Calculated properties

monoclinic NiP2 (C2/c) was studied in DFT-r2SCAN, where its high-frequency edge of the phonon DOS equals 497 cm^-1, its first moment of the normalized phonon density of states equals 303 cm^-1, its Debye temperature θD from the average phonon frequency equals 582 K, its width of the largest phonon bandgap equals 26 cm^-1, its zero-point energy correction equals 56.4 meV/atom and its constant-volume specific heat capacity at 298 K equals 0.511 J/(g K).
rhombohedral Mo2O3 (R-3c) was studied in r2SCAN+U, where its high-frequency edge of the phonon DOS equals 663 cm^-1, its highest Γ-point LO phonon wavenumber equals 663 cm^-1, its first moment of the normalized phonon density of states equals 360 cm^-1, its Debye temperature θD from the average phonon frequency equals 691 K, its width of the largest phonon bandgap equals 64 cm^-1 and its zero-point energy correction equals 67.0 meV/atom.
rhombohedral Na3RhN6O12 (R-3m) was studied in DFT-r2SCAN, where its high-frequency edge of the phonon DOS equals 1539 cm^-1, its highest Γ-point LO phonon wavenumber equals 1539 cm^-1, its first moment of the normalized phonon density of states equals 511 cm^-1, its Debye temperature θD from the average phonon frequency equals 981 K, its width of the largest phonon bandgap equals 470 cm^-1 and its zero-point energy correction equals 95.1 meV/atom.
hexagonal AlSe (P63mc) was studied in r2SCAN+rVV10, where its high-frequency edge of the phonon DOS equals 461 cm^-1, its first moment of the normalized phonon density of states equals 218 cm^-1, its Debye temperature θD from the average phonon frequency equals 418 K, its width of the largest phonon bandgap equals 87 cm^-1, its zero-point energy correction equals 40.5 meV/atom and its constant-volume specific heat capacity at 298 K equals 0.420 J/(g K).
spinel Ge3N4 was studied in DFT-r2SCAN, where its high-frequency edge of the phonon DOS equals 856 cm^-1, its first moment of the normalized phonon density of states equals 463 cm^-1, its Debye temperature θD from the average phonon frequency equals 889 K, its width of the largest phonon bandgap equals 12 cm^-1, its zero-point energy correction equals 86.2 meV/atom and its constant-volume specific heat capacity at 298 K equals 0.422 J/(g K).
Within DFT-r2SCAN, ZrCuSiP (P4/nmm) is found to have a high-frequency edge of the phonon DOS of 370 cm^-1, a first moment of the normalized phonon density of states of 232 cm^-1, a Debye temperature θD from the average phonon frequency of 445 K, a width of the largest phonon bandgap of 0 cm^-1, a zero-point energy correction of 43.1 meV/atom and a constant-volume specific heat capacity at 298 K of 0.417 J/(g K).
Within DFT-r2SCAN, HfCoP (Pnma) (remark: may be too low, without LO-TO splitting) is found to have a high-frequency edge of the phonon DOS of 419 cm^-1.
monoclinic V3IrO9 (C2/c) was studied in r2SCAN+U, where its high-frequency edge of the phonon DOS equals 981 cm^-1 and its highest Γ-point LO phonon wavenumber equals 976 cm^-1.
tetragonal Mg12Nd (I4/mmm) was studied in DFT-r2SCAN, where its high-frequency edge of the phonon DOS equals 356 cm^-1, its first moment of the normalized phonon density of states equals 178 cm^-1, its Debye temperature θD from the average phonon frequency equals 342 K, its width of the largest phonon bandgap equals 0 cm^-1, its zero-point energy correction equals 33.1 meV/atom and its constant-volume specific heat capacity at 298 K equals 0.694 J/(g K).
Within DFT-r2SCAN, tetragonal Bi16O25 (I-42m) (remark: has imaginary modes; may be too low, without LO-TO splitting) is found to have a high-frequency edge of the phonon DOS of 655 cm^-1.
Within r2SCAN+rVV10, Cs6K3GaSb4 (P63/mmc) is found to have a high-frequency edge of the phonon DOS of 201 cm^-1, a highest Γ-point LO phonon wavenumber of 201 cm^-1, a first moment of the normalized phonon density of states of 76 cm^-1, a Debye temperature θD from the average phonon frequency of 146 K, a width of the largest phonon bandgap of 52 cm^-1 and a zero-point energy correction of 14.1 meV/atom.
Within r2SCAN+rVV10, orthorhombic CdCs2Br4 (Pnma) is found to have a high-frequency edge of the phonon DOS of 210 cm^-1, a highest Γ-point LO phonon wavenumber of 210 cm^-1, a first moment of the normalized phonon density of states of 76 cm^-1, a Debye temperature θD from the average phonon frequency of 146 K, a width of the largest phonon bandgap of 68 cm^-1 and a zero-point energy correction of 14.2 meV/atom.